Calculated properties

PET-MAD-S 1.6 (machine-learned potential) run on tetragonal Ba2Zn2AsSbF2 [P4mm], -1% axial strain in the [100] direction finished: strain energy per atom = 0.565 meV atom⁻¹, applied uniaxial stress (σ > 0 for tension) = -0.796 GPa
WC run on zinc-blende GaN [F-43m], +0.75% axial strain in the [111] direction finished: strain energy per atom = 0.717 meV atom⁻¹, applied uniaxial stress (σ > 0 for tension) = 2.682 GPa
OFR2 run on orthorhombic ScInN2 [Pmmn], -2% axial strain in the [001] direction finished: strain energy per atom = 4.794 meV atom⁻¹, applied uniaxial stress (σ > 0 for tension) = -6.378 GPa
PET-OMat-S+D3(BJ) (machine-learned potential) run on cubic Rb2PdH6 [Fm-3m], (001) plane strained biaxially by +1% finished: strain energy per atom = 0.279 meV atom⁻¹, average in-plane stress (tensile positive) = 0.263 GPa